First-principles data

r²SCAN gives NaCsTe [#216] a cell volume of 583.9 Å³ and a number of formula units Z of 4. PBE predicts that SnHgSe2 [#166] has a cell volume (hexagonal axes, 12 atoms) of 310.2 Å³. r²SCAN gives ScTaO4 (scandium tantalate) [#15] a cell volume (24 atoms) of 264.0 Å³. r²SCAN gives TiMoC [#156] a cell volume of 37.62 Å³ and a number of formula units Z of 1. PBE+U gives tausonite (strontium titanate) a cell volume of 62.38 Å³ and a number of atoms in the cell of 5. MS2 gives Cd12Ge17B8O58 [#81] a cell volume of 1053 Å³ and a number of formula units Z of 1. RPBE gives SnSi3 [P-3m1] a cell volume of 196.8 Å³ and a number of formula units Z of 2. PBE gives PbTiO3 [Amm2] a cell volume of 130.0 Å³, a number of formula units Z of 2 and a volume per atom of 13.00 Å³.